DFT results

Be3HgS2Se2 (space group No. 42) by PBEsol -> vL (polycrystal) 5.035 km/s, transverse wave speed cT in a polycrystalline solid 2.793 km/s, elastic Debye temperature θD 354.4 K
Co4IrZr (space group No. 216) by PET-OMat-S (machine-learned potential) -> vL (polycrystal) 5.144 km/s, transverse wave speed cT in a polycrystalline solid 2.641 km/s, elastic Debye temperature θD 374.6 K
As4Se3TeTi4 (space group No. 5) by PBEsol (remark: doubtful: it relaxed to a cell whose proportions differ from the given one's by over 8%) -> vL (polycrystal) 5.608 km/s, transverse wave speed cT in a polycrystalline solid 3.383 km/s, elastic Debye temperature θD 425.5 K
MnFe2Si3 (space group Cmmm), on the lattice of MnFe2Ge3 by r²SCAN -> vL (polycrystal) 6.070 km/s, transverse wave speed cT in a polycrystalline solid 3.855 km/s, elastic Debye temperature θD 514.1 K
Al6Ba4O12Te (space group No. 217) by MACE-MPA-0 (machine-learned potential) -> vL (polycrystal) 6.007 km/s, transverse wave speed cT in a polycrystalline solid 3.254 km/s, elastic Debye temperature θD 398.7 K
BeInAlSe2S2 (space group C2) by PBEsol -> vL (polycrystal) 4.567 km/s, transverse wave speed cT in a polycrystalline solid 2.589 km/s, elastic Debye temperature θD 305.8 K
Ba4H4AtCl3 (space group I4mm) by PBEsol -> vL (polycrystal) 2.987 km/s, transverse wave speed cT in a polycrystalline solid 1.569 km/s, elastic Debye temperature θD 180.5 K
AgCo5Al6 (space group Cmmm) by PBEsol -> vL (polycrystal) 6.553 km/s, transverse wave speed cT in a polycrystalline solid 3.514 km/s, elastic Debye temperature θD 509.8 K